DFT results

Within PET-OMAD-S (machine-learned potential), hexagonal Mo3 N4 V1 (space group P6̄m2) is found to have a c44 of 141.7 GPa, a VRH Poisson's ratio of 0.293, a longitudinal sound speed in the polycrystalline material of 7.938 km s⁻¹, a speed of sound (shear waves, polycrystal) of 4.295 km s⁻¹ and a Debye temperature ΘD from the average sound velocity of 673.7 K.
CdZnSeTe (space group P3m1) was studied in PET-OMAD-S (machine-learned potential), where its c44 equals 15.48 GPa, its VRH Poisson's ratio equals 0.335, its longitudinal sound speed in the polycrystalline material equals 3.533 km s⁻¹, its speed of sound (shear waves, polycrystal) equals 1.761 km s⁻¹ and its Debye temperature ΘD from the average sound velocity equals 193.5 K.